Simulation summary

[r2SCAN+SOC] zinc cyanamide (ZnCN2) (space group I-42d): valence-band spin splitting Δv = 2 meV, SOC-induced conduction-band spin splitting = 0.00 meV
[r2SCAN+rVV10 with HSE06 band edges] Ag2InAlTe4 (space group I-4), silver-on-indium antisite defect (Ag_{In}) (remark: further charges may be stable): zero-phonon line energy E_ZPL for capture of a hole by the defect with charge -2 = 0.89 eV, relaxation energy E_rel (hole capture, initial charge -2) = 0.06 eV, emission peak energy for radiative hole capture in charge state -2 = 0.82 eV, PL FWHM (300 K, hole capture, initial charge -2) = 0.13 eV
[r2SCAN+U] CuZnO2 (space group Pnnm): density = 5.85 g/cm^3, decomposition energy ΔEd (compound minus competing phases) = 82 meV per atom
[r²SCAN] BaZn9Al4 (space group I4/mcm): plasma frequency ωp = 4.51 eV, vF,rms = 7.36 ×10⁵ m/s, ρλ = 19.2 ×10⁻¹⁶ Ω m², minimum plasma frequency = 4.30 eV, Drude plasma energy (maximum over directions) = 4.62 eV, electrical resistivity times electron mean free path (ρ·λ) for transport along the best axis = 18.3 ×10⁻¹⁶ Ω m²
[GFN1-xTB (tight binding)] ordered Sn0.125Ge0.25Si0.625 (space group Pmm2): atomic volume = 23.7 Å³ per atom
[r²SCAN] Ag6InSb (space group P4/mmm): reflectance dip wavelength = 530 nm, R_min at the reflectivity dip = 60 %
[r2SCAN+rVV10 with HSE06 band edges] K3NbSe4 (space group Pnma), titanium dopant on a niobium site (Ti_{Nb}) (remark: further charges may be stable): transition level ε(0/−) measured from the VBM = 0.97 eV, transition level ε(0/−) measured down from the CBM = 1.69 eV
[r2SCAN+rVV10 with HSE06 band edges] cadmium diarsenide (CdAs2) (space group I4122), vacant arsenic site (Va_{As}), growth conditions giving the lowest defect formation energy: defect formation energy at the valence band maximum (q = +1) = 0.86 eV, defect formation energy at the valence band maximum (q = 0) = 1.78 eV, defect formation energy at the valence band maximum (q = -1) = 2.99 eV
[vdW-DF] Cd3ZnS3Te (space group R3m): lowest optical phonon frequency at Γ (imaginary shown as negative) = 26.74 1/cm
[r2SCAN+SOC] La2ZrS5 (space group Pnma): intrinsic electrical conductivity divided by the relaxation time at 900 K = 0.00067 ×10¹⁸ per Ω m s
[r²SCAN] ThAg2P2 (space group P-3m1): electron eff. mass (ab plane) = 1.0 m_e, electron effective mass along the c axis = 0.51 m_e
[r²SCAN] Ni3S4 (space group C2/m): density of states at the Fermi level = 0.49 per eV per atom
[PBEsol] Ba2CaPb3S6 (space group C2/m): static dielectric constant ε0 = 30.2
[GFN1-xTB (tight binding)] Ga2AlPAs2 (space group I-4m2), +0.8% biaxial strain in the (001) plane: atomic volume = 22.8 Å³ per atom
[r²SCAN] Ir5Sn7 (space group I4mm), (110) surface plane, a half layer of Sn termination above Sn: mean of the two principal surface stresses (tension positive) = 1.2 N/m
[r²SCAN] Rb3Cu8S6 (space group C2/m): density of states at the Fermi level = 0.34 per eV per atom
[r2SCAN+SOC] InSeS (space group P21/c), negative charge carriers (e⁻): thermopower S with 1e+18 carriers/cm³ at 600 K = -588 μV K⁻¹, thermopower S with 1e+19 carriers/cm³ at 600 K = -391 μV K⁻¹, thermopower S with 1e+20 carriers/cm³ at 600 K = -202 μV K⁻¹, thermopower S with 1e+21 carriers/cm³ at 600 K = -53 μV K⁻¹
[r2SCAN+rVV10 with HSE06 band edges] Pnma YF3(010) on I-42d ZnSnSb2(110): VBM of YF3 relative to ZnSnSb2 = -6.19 eV, CBM of YF3 relative to ZnSnSb2 = 3.76 eV
[PBEsol] PbLaO2Br (space group I4mm): lowest optical phonon frequency at Γ (imaginary shown as negative) = 66.62 1/cm, mean high-frequency relative permittivity = 5.184, lattice thermal conductivity at 300 K, averaged over x, y and z = 3.865 W/(m K), κ_lat ⊥ c at 300 K = 5.509 W/(m K), κph ∥ c at 300 K = 0.578 W/(m K), directionally averaged lattice thermal conductivity at 300 K without isotope scattering = 3.880 W/(m K)
[r²SCAN] Rh3Ir2Pt (space group P4/mmm): rhodium 4d density of states at the Fermi energy per eV per rhodium atom = 1.18, iridium 5d density of states at the Fermi energy per eV per iridium atom = 1.04, platinum 5d density of states at the Fermi energy per eV per platinum atom = 0.83
[r²SCAN] TmAgSe2 (space group P212121), at T = 300 K: single-grain lattice thermal conductivity κl (a axis, 100 nm grain) = 0.64 W/(m K), intragranular κ_lat along the b axis (grain size 100 nm) = 0.62 W/(m K), single-grain lattice thermal conductivity κl (c axis, 100 nm grain) = 0.72 W/(m K)
[r2SCAN+rVV10 with HSE06 band edges] MgIn2S4(100) [Fd-3m]/SrTiO3(100) [Pm-3m]: VBM of MgIn2S4 relative to SrTiO3 = 0.769 eV, CBM of MgIn2S4 relative to SrTiO3 = 0.160 eV
[r2SCAN+rVV10] VH2(111) [Fm-3m]/YScO3(100) [Pnma] junction (remark: this method failed a lab check: work of separation): work of separation = 1.06 J/m²
[r²SCAN] paraelectric tin thiohypodiphosphate: square root of the a-axis mean-square displacement of S at 298 K = 0.132 Å, rms displacement u_rms of S along [010] at T = 298 K = 0.145 Å, root-mean-square displacement of sulfur along the c axis at 298 K = 0.148 Å